Calculated properties

We ran HSE06 on neutral Pt on the Co site (Pt_Co) in Y5Co2Pt in Fmmm, orthorhombic (32-atom supercell, elemental reference states) (remark: doubtful: it includes the strain energy of another functional's geometry) and found that its E_form is -3.04 eV.
When O incorporated on the S sublattice (O_S) in alpha-La2S3 (Wyckoff position 4c at (0.01, 0.25, 0.39), growth conditions giving the defect its lowest formation energy) is calculated with r2SCAN+rVV10 with HSE06 band edges, the E_f(q = +2, EF = E_VBM) is 1.89 eV, the E_f(q = +1, EF = E_VBM) is 1.10 eV and the E_f(q = 0, EF = E_VBM) is 1.36 eV.
We ran MACE-MPA-0 (machine-learned potential) on L11 PtCu in R-3m, rhombohedral and found that its volume per atom is 14.0 Å³ per atom.
When BaAg2SiTeSe3 in Cm, monoclinic is calculated with HSE06, the calculated electronic band gap is 1.18 eV.
When Pd2InGa in Cmmm, orthorhombic is calculated with r2SCAN+SOC, the density of states within about 0.4 eV of the Fermi energy is 0.336 states/eV per atom.
We ran SOGGA11 on TiWCSi in R3m, rhombohedral and found that its volume per atom is 13.6 Å³ per atom.
We ran r2SCAN + SOC on Pa2O2SeS2 in R-3m, rhombohedral and found that its spin splitting of the valence band is 0.00 meV, its valence-band spin-splitting coefficient α is 0.00 eV Å, its conduction-band spin splitting is 0.00 meV and its conduction-band spin-splitting coefficient α is 0.00 eV Å.
When CaLaCu3 in Cmcm, orthorhombic is calculated with r2SCAN, the average Bader volume per Ca atom is 16.3 Å3, the average Bader volume per La atom is 23.1 Å3 and the average Bader volume per Cu atom is 23.4 Å3.